Computed values

perovskite erbium orthochromite, at 300 K by r2SCAN+U → frequency below which heat is carried in 100 nm grains (50%) 78 cm-1, frequency below which heat is carried in 100 nm grains (90%) 304 cm-1
Rb3Bi5Cu2S10 in Pnnm by r2SCAN+rVV10 → mean Bader charge (Rb) 0.82 e, mean Bader charge (Bi) 1.36 e, mean Bader charge (Cu) 0.46 e, mean Bader charge (S) -1.02 e